r2SCAN+U run on MnV2O5 (space group Cmcm) finished: bulk/shear modulus ratio = 2.55, vl = 7.67 km s⁻¹, transverse speed of sound = 3.90 km s⁻¹, mean sound speed = 4.37 km s⁻¹, Debye temp. = 577 K, minimum lattice contribution to the thermal conductivity = 1.7 W/(m·K)
r2SCAN run on Sc4Pt5Ag (space group P4/mmm) finished: (ρλ)_max (worst transport axis) = 32.2 ×10⁻¹⁶ Ω m²
r2SCAN run on CrMn3Co4 (space group I4/mmm) finished: net magnetization = 1.61 μB per atom
Boltzmann equation in the hybrid HSE06 run on Mg2VF6 (space group P4_2/mnm) (remark: without scattering by spins) finished: anisotropy factor κ_lat(max)/κ_lat(min) at T = 300 K from the BTE with the HSE06 hybrid functional = 1.35, phonon thermal conductivity κph in the direction where it is lowest, from the Boltzmann equation with HSE06 at 300 K = 12.18 W/(m·K), average lattice thermal conductivity at 300 K (HSE06) = 13.59 W/(m·K)
r2SCAN run on Na2Pr4O2Cl9 (space group P21/m) finished: main component Vzz of the EFG tensor at Na = 0.56 ×10²¹ V/m², EFG asymmetry parameter η at the Na site = 0.62, unsigned quadrupole coupling constant (QCC) of Na = 1.40 MHz, highest zero-field quadrupole resonance frequency of the Na nuclei = 0.742 MHz, main component Vzz of the EFG tensor at O = 0.58 ×10²¹ V/m², EFG asymmetry parameter η at the O site = 0.70
HSE06 run on ordered InAs0.25P0.75 (100) surface (space group P-43m), half a plane of AsP termination above 2 In, from the bulk band edges finished: surface IP = 5.51 eV
a thermal average over PBEsol's bands (fitted to HSE06's, with spin-orbit coupling) run on AgZn2InTe4 (space group I-42m) finished: hole conductivity effective mass (HSE06 bands) = 0.497 m_0
r2SCAN+rVV10 run on Ga2GeBi (space group I-42d) finished: first-neighbor distance r(Ga–Ge) = 2.45 Å, first-neighbor distance r(Ga–Bi) = 2.75 Å